Computed values

Task: estimate the DFT (r2SCAN) result for tetragonal AsCa4P2 (I-42d).
Answer: ω_p 1.93 eV, r.m.s. Fermi speed 2.03 ×10⁵ m/s, resistivity–mean free path product (ρλ) 30.8 ×10⁻¹⁶ Ω m², smallest intraband plasma frequency 1.92 eV, largest principal value of ω_p 1.94 eV and resistivity scaling figure of merit ρλ for the best axis 30.3 ×10⁻¹⁶ Ω m²

Q: What does DFT (r2SCAN) give for tetragonal As3LaRh4 (P4/mmm)?
A: The ω_p is 3.32 eV, the r.m.s. Fermi speed is 4.09 ×10⁵ m/s, the resistivity–mean free path product (ρλ) is 19.5 ×10⁻¹⁶ Ω m², the smallest intraband plasma frequency is 3.06 eV, the largest principal value of ω_p is 3.44 eV and the resistivity scaling figure of merit ρλ for the best axis is 18.1 ×10⁻¹⁶ Ω m².

Task: estimate the DFT (r2SCAN) result for skutterudite As12LaRu4.
Answer: ω_p 1.67 eV, r.m.s. Fermi speed 1.99 ×10⁵ m/s and resistivity–mean free path product (ρλ) 40.2 ×10⁻¹⁶ Ω m²

Task: estimate the DFT (r2SCAN) result for cubic Fe15Pd (Pm-3m).
Answer: ω_p 5.65 eV, r.m.s. Fermi speed 4.75 ×10⁵ m/s, resistivity–mean free path product (ρλ) 9.86 ×10⁻¹⁶ Ω m² and current spin polarisation P 52 %